DFT results

| compound | symmetry | functional | remark | magnetic moment [μB/formula unit] |
|---|---|---|---|---|
| trigonal Cs2MgCrH6 | P-3m1, No. 164 | DFT-LDA | other calculations of this phase find no net moment | 2.0 |
| rhombohedral AgVCl6 | R-3, No. 148 | r2SCAN meta-GGA | - | 0.00 |
| MgTa2O6 | P-31m | PBE0 | - | 0.00 |
| monoclinic Rb2PuO2Cl4 | C2/m, No. 12 | DFT (PBEsol) | other calculations of this phase find no net moment | 2.00 |
| Bi2MnO3F3 | Pc | r2SCAN+rVV10 | - | 0.00 |
| monoclinic KFe2InO5 | C2/c, No. 15 | r2SCAN+U | - | 0.00 |
| hexagonal Ti4PN3 | P6_3/mmc, No. 194 | r2SCAN meta-GGA | - | 0.00 |
| orthorhombic Co2IrPt3 | Cmmm, No. 65 | r2SCAN meta-GGA | - | 6.0 |
| hexagonal CaAl2P2 | P6_3/mmc, No. 194 | HSE06 hybrid DFT | - | 0.00 |
| L10 TiGa | - | r2SCAN meta-GGA | - | 0.00 |
| cubic Cs2TlNiF6 | Fm-3m, No. 225 | r2SCAN meta-GGA | another spin order may be lower | 1.00 |
| rhombohedral PbSnTeSe | R3m, No. 160 | r2SCAN+rVV10 | - | 0.00 |
| trigonal K2AuAs | P-3m1, No. 164 | r2SCAN+rVV10 | - | 0.00 |
| trigonal Pb3SnSe3Br2 | P3m1, No. 156 | r2SCAN+rVV10 | - | 0.00 |
| Fe2BiSbO8 | Immm | BLYP | - | 0.00 |
| monoclinic Mn3SiN4 | P2_1, No. 4 | r2SCAN meta-GGA | - | 0.00 |
| cubic Co9Se6S2 | Fm-3m, No. 225 | r2SCAN meta-GGA | - | 0.00 |
| rhombohedral SrCdBiH | R-3m, No. 166 | DFT (PBEsol) | - | 0.00 |
| NbV3O8 | Pmmm | DFT (PBE) | another spin order may be lower | 3.76 |
| monoclinic BaMoO3Br2 | Cm, No. 8 | r2SCAN+rVV10 | - | 0.00 |
| CeNi2O4 | P4/nmm | r2SCAN+U | - | 0.00 |
| Fe6InSi | R-3m | r2SCAN meta-GGA | another spin order may be lower | 14.97 |
| cubic Ce3PbB | Pm-3m, No. 221 | DFT (PBE) | - | 2.35 |
| Co3Mo3Pt2 | Pmm2 | SOGGA | another spin order may be lower | 2.11 |